Computed values

Y3IrAl3Sn2 [P-62m] / DFT (r2SCAN) / free-carrier plasma frequency: 2.99 eV / square root of the mean-square Fermi velocity: 5.57 ×10⁵ m/s / ρλ: 31.5 ×10⁻¹⁶ Ω m² / ω_p,min: 2.88 eV / highest plasma frequency ω_p in any direction: 3.18 eV / ρ_0λ along the best axis: 24.8 ×10⁻¹⁶ Ω m²
CaIrBi2 [P4/nmm, No. 129] / r2SCAN+rVV10 / free-carrier plasma frequency: 5.33 eV / square root of the mean-square Fermi velocity: 7.71 ×10⁵ m/s / ρλ: 15.7 ×10⁻¹⁶ Ω m² / ω_p,min: 2.24 eV / highest plasma frequency ω_p in any direction: 6.33 eV / ρ_0λ along the best axis: 11.6 ×10⁻¹⁶ Ω m²
YNiZn2 [Cmcm, No. 63] / DFT (r2SCAN) / free-carrier plasma frequency: 5.46 eV / square root of the mean-square Fermi velocity: 5.82 ×10⁵ m/s / ρλ: 9.91 ×10⁻¹⁶ Ω m² / ω_p,min: 3.79 eV / highest plasma frequency ω_p in any direction: 6.42 eV / ρ_0λ along the best axis: 7.17 ×10⁻¹⁶ Ω m²
HfPdGa [P63/mmc] / DFT (r2SCAN) / free-carrier plasma frequency: 4.08 eV / square root of the mean-square Fermi velocity: 5.17 ×10⁵ m/s / ρλ: 16.5 ×10⁻¹⁶ Ω m² / ω_p,min: 3.74 eV / highest plasma frequency ω_p in any direction: 4.69 eV / ρ_0λ along the best axis: 11.5 ×10⁻¹⁶ Ω m²